Calculated properties

Within DFT (r2SCAN), Sr3In2O6 (I4/mmm, #139) is found to have a K0 of 106 GPa. Within r²SCAN+rVV10 with HSE06 band edges, orthorhombic BaB2Se6(001) on top of cubic InSb(110) is found to have a band offset VBM(BaB2Se6) − VBM(InSb) of -0.99 eV and a band offset CBM(BaB2Se6) − CBM(InSb) of 1.51 eV. The (0001) surface of Ca2Pd6Sb (R-3m) was studied in DFT (r2SCAN), where its surface energy equals 0.98 J/m^2. Tl2WBr6 (Fm-3m, #225) (-2% isotropic strain within the (111) plane) was studied in DFT (r2SCAN), where its a equals 10.25 Å, its density ρ equals 6.612 g/cc, its average distance from each atom to its closest neighbor equals 2.749 Å, its min. W–1NN distance equals 2.511 Å, its d_max from W to its first coordination shell equals 2.511 Å and its lattice strain perpendicular to the (111) planes equals 1.394 %. Within r²SCAN+U shifted to the HSE06 gap, ScIn2VO6 (R3, #146) is found to have a refractive index in the long-wavelength limit of 2.06, an electronic dielectric constant of 4.23, a refractive index n (λ = 589 nm) of 2.11, a zero-frequency electronic birefringence Δn(0) of 0.062, an optical anisotropy Δn (589 nm) of 0.070 and a direct absorption edge (α = 1 μm⁻¹) of 2.89 eV. SnO2 (Cc) was studied in HSE06+BSE, where its electron–hole binding energy of the lowest direct excitonic state equals 1.176 eV and its real part of the complex refractive index at 589 nm with excitonic effects equals 1.951. In the lab, SnO2 (P42/mnm) shows a refractive index of 1.997 (at 589 nm). In the lab, SnO2 (rutile, P42/mnm) shows an exciton binding energy of 0.033 eV (single crystal, 1.3 K, Rydberg of series n = 2 to 5, exciton absorption series). Within DFT (r2SCAN), Sc2MgRuC (P4/mmm, #123) is found to have a ΔEf of -0.44 eV per atom. Within PBEsol+SOC, mitrofanovite Pt3Te4 (R-3m, #166) is found to have an energy below which phonons contribute half of the electrical resistivity at 77 K of 9.6 meV.